Q: What does r2SCAN give for LaBiO2S (space group #156)?
A: The ε(0) is 35.